* ZnCu$_4$Ni (space group P-6): r2SCAN total spin moment 0.00 μB per formula unit
* MnTiHfSr$_3$O$_9$ (space group P3m1): mBJ (remark: another spin order may be lower) total magnetic moment 3.0 μB/formula unit